| formula | symmetry | method | result |
|---|---|---|---|
| ZnCo<sub>5</sub>Zr<sub>2</sub>B<sub>2</sub> | P4/mbm | r2SCAN meta-GGA | minimum cobalt–boron bond distance d<sub>min</sub> 2.09 Å; minimum zirconium–boron bond distance d<sub>min</sub> 2.52 Å; minimum cobalt–zinc bond distance d<sub>min</sub> 2.55 Å |
| InBaO<sub>3</sub> | Pm-3m | r2SCAN meta-GGA | minimum indium–oxygen bond distance d<sub>min</sub> 2.12 Å; minimum barium–oxygen bond distance d<sub>min</sub> 2.99 Å |
| RhTeS | P2<sub>1</sub>/c | r2SCAN meta-GGA | minimum rhodium–sulfur bond distance d<sub>min</sub> 2.41 Å; minimum rhodium–tellurium bond distance d<sub>min</sub> 2.63 Å |
| Sr2PdPt4As3 | P-4m2 | r2SCAN meta-GGA | minimum platinum–arsenic bond distance d<sub>min</sub> 2.40 Å; minimum palladium–platinum bond distance d<sub>min</sub> 2.61 Å; minimum strontium–palladium bond distance d<sub>min</sub> 3.30 Å |
| NiAg<sub>2</sub>TlF<sub>8</sub> | P2/m | r²SCAN+U | minimum nickel–fluorine bond distance d<sub>min</sub> 1.96 Å; minimum thallium–fluorine bond distance d<sub>min</sub> 2.19 Å; minimum silver–fluorine bond distance d<sub>min</sub> 2.22 Å |
| ScBr<sub>2</sub>Cl | C2/m | r²SCAN+rVV10 | minimum scandium–chlorine bond distance d<sub>min</sub> 2.49 Å; minimum scandium–bromine bond distance d<sub>min</sub> 2.64 Å |
| Sn<sub>4</sub>Ru<sub>4</sub>Ca<sub>3</sub> | I-43m | r2SCAN meta-GGA | minimum ruthenium–tin bond distance d<sub>min</sub> 2.55 Å; minimum calcium–tin bond distance d<sub>min</sub> 3.29 Å |
| Pd4Au4In | I4/mmm | r2SCAN meta-GGA | minimum palladium–gold bond distance d<sub>min</sub> 2.78 Å; minimum palladium–indium bond distance d<sub>min</sub> 2.80 Å |
| Al<sub>2</sub>Ir<sub>2</sub>Co<sub>3</sub>Ti | P-4m2 | r2SCAN meta-GGA | minimum cobalt–aluminum bond distance d<sub>min</sub> 2.52 Å; minimum Co–Co interatomic distance 2.52 Å; minimum cobalt–iridium bond distance d<sub>min</sub> 2.56 Å; minimum iridium–aluminum bond distance d<sub>min</sub> 2.56 Å; minimum titanium–iridium bond distance d<sub>min</sub> 2.57 Å |
| Nb<sub>5</sub>S<sub>4</sub> | I4/m | r2SCAN meta-GGA | minimum niobium–sulfur bond distance d<sub>min</sub> 2.49 Å |
| V<sub>5</sub>Cs<sub>3</sub>O<sub>14</sub> | P31m | r2SCAN meta-GGA | minimum vanadium–oxygen bond distance d<sub>min</sub> 1.60 Å; minimum cesium–oxygen bond distance d<sub>min</sub> 3.06 Å |
| ScY<sub>2</sub>Na<sub>3</sub>O<sub>6</sub> | C2/m | r2SCAN meta-GGA | minimum scandium–oxygen bond distance d<sub>min</sub> 2.16 Å; minimum yttrium–oxygen bond distance d<sub>min</sub> 2.27 Å; minimum sodium–oxygen bond distance d<sub>min</sub> 2.42 Å |
| ordered Sr<sub>1.5</sub>Ca<sub>0.5</sub>Sb | Ibam | r²SCAN+rVV10 | minimum calcium–antimony bond distance d<sub>min</sub> 3.37 Å; minimum strontium–antimony bond distance d<sub>min</sub> 3.39 Å |
| MnCaTeO<sub>6</sub> | P312 | r²SCAN+U | minimum manganese–oxygen bond distance d<sub>min</sub> 1.91 Å; minimum tellurium–oxygen bond distance d<sub>min</sub> 1.93 Å; minimum calcium–oxygen bond distance d<sub>min</sub> 2.38 Å |
| Ru<sub>3</sub>VTa<sub>2</sub> | Cmmm | r2SCAN meta-GGA | minimum vanadium–ruthenium bond distance d<sub>min</sub> 2.53 Å; minimum tantalum–ruthenium bond distance d<sub>min</sub> 2.68 Å |
| PbRuPu<sub>2</sub> | P4/mmm | r2SCAN meta-GGA | minimum plutonium–ruthenium bond distance d<sub>min</sub> 2.93 Å; minimum Pb–Pb interatomic distance 3.32 Å |